DFT results

* UReB4 [Pbam]: r2SCAN mass per unit volume 12.54 g/cm^3, energy above the lowest-energy combination of other phases -10 meV/atom, density of states at the Fermi energy 0.37 per eV per atom
* SrAl2Sb2O7 [R32], Te-on-Sb substitution: r²SCAN with HSE06 band edges 300 K emission peak width (FWHM) for capture of a VBM hole by the 0 charge state 0.69 eV